Calculated properties

## AcLaTl2Te3Se (No. 1)
HSE06 results
energy relative to the ordered Pm structure: -2.731 meV per atom